Simulation summary

formula & space group & method & result \\
\hline
BaAgZn2 & R-3m & PBEsol & conventional cell volume (hexagonal axes) 296.4 Å³; number of atoms in the cell 12; volume per atom 24.70 Å³ \\
Nb2CoZn3 intermetallic & P6_3/mmc, #194 & r2SCAN & conventional cell volume (Z = 2) 171.8 Å³ \\
Sr2Rh2As (strontium rhodium arsenide) & C2/c, #15 & r2SCAN & conventional cell volume (Z = 4) 453.0 Å³ \\
Ba6Fe2O9 (barium iron oxide) & Cmmm, #65 & r²SCAN+U & conventional cell volume (34 atoms) 600.1 Å³ \\
Au2GeSiZn4 & P-6m2, #187 & r2SCAN & conventional cell volume 136.0 Å³; number of formula units Z 1 \\
Mg2Se2Te5Zn5 & R3m, #160 & PBEsol & conventional cell volume (hexagonal axes, Z = 3) 1157 Å³ \\
MnGa12 & Im-3 & PBEsol & conventional cell volume 414.4 Å³; number of formula units Z 2 \\
alpha-Ti & P6_3/mmc, #194 & PET-MAD-S 1.6 (machine-learned potential) & conventional cell volume 34.89 Å³; number of atoms in the cell 2; volume per atom 17.45 Å³ \\